{"compound": "AuCu3-type Pt3Lu", "method": "OFR2", "conventional cell volume (4 atoms) [Å³]": 65.60}